First-principles data

Task: estimate the MACE-MPA-0+D3(BJ) (machine-learned potential) result for K7TaO6 [R3].
Answer: cell volume (hexagonal axes, 42 atoms) 757.8 Å³

Task: estimate the PBE result for Si5C3 [P-43m].
Answer: cell volume (8 atoms) 101.2 Å³ and volume per atom 12.65 Å³

Q: What does PBEsol give for In2Ga2P3Bi [#35]?
A: The cell volume is 404.7 Å³, the number of atoms in the cell is 16 and the volume per atom is 25.29 Å³.

Q: What does PBE give for alpha-aluminium hydride?
A: The cell volume (hexagonal axes) is 212.6 Å³, the number of formula units Z is 6 and the volume per atom is 8.858 Å³.

Q: What does PBE give for WGeSi [#107]?
A: The cell volume is 87.25 Å³ and the number of formula units Z is 2.

Q: What does HSE06 give for Ba2InBiO6 [#225]?
A: The cell volume is 601.9 Å³, the number of formula units Z is 4 and the volume per atom is 15.05 Å³.

Q: What does PBEsol give for GdPt2Ge2 [#129]?
A: The cell volume (10 atoms) is 182.9 Å³.

Q: What does rVV10 give for C8H6O2 [#14]?
A: The cell volume is 316.1 Å³ and the number of formula units Z is 2.

Task: estimate the r²SCAN result for Ti5CuSb3 [#193].
Answer: cell volume (Z = 2) 314.6 Å³ and volume per atom 17.48 Å³

Task: estimate the PBE result for RbZn4P3 [#123].
Answer: cell volume (8 atoms) 169.9 Å³ and volume per atom 21.24 Å³

Task: estimate the r2SCAN+D4 result for Zr2(OH)2C [R-3m].
Answer: cell volume (hexagonal axes, Z = 3) 217.3 Å³ and volume per atom 10.35 Å³

Task: estimate the PBEsol result for MgPbCdSnTe4 [#10].
Answer: cell volume 235.3 Å³, number of atoms in the cell 8 and volume per atom 29.42 Å³